DFT results

formula & symmetry & system & method & remark & result \\
\hline
Al$_3$In$_2$As$_3$Sb$_2$ & Imm2 & - & GGA-PBEsol & - & hole mass (harmonic mean over directions) 0.102 m_e; shear modulus (Hill average) 28.97 GPa; Young's modulus (Hill average) 74.45 GPa; Poisson's ratio (Hill average) 0.285; Vickers hardness (empirical estimate) 4.374 GPa \\
magnesium cadmium mercury selenide Mg$_3$Cd$_2$HgSe$_6$ & P3m1 & - & r²SCAN & - & hole mass (harmonic mean over directions) 0.373 m_e \\
CuAg$_2$AsS$_4$ & I$\bar{4}$ & - & r²SCAN & - & hole mass (harmonic mean over directions) 0.318 m_e \\
CsRbAs3 & Fmmm & - & r²SCAN+D4 & - & hole mass (harmonic mean over directions) 0.568 m_e \\
lead scandium bismuth oxide Pb$_2$ScBiO$_6$ & R$\bar{3}$ & uniaxial [0001] strain of -0.75% & mBJ & doubtful & hole mass (harmonic mean over directions) 1.377 m_e \\
barium strontium zirconium oxide BaSr$_3$Zr$_4$O$_{12}$ & Amm2 & - & GGA-PBEsol & doubtful & hole mass (harmonic mean over directions) 2.009 m_e \\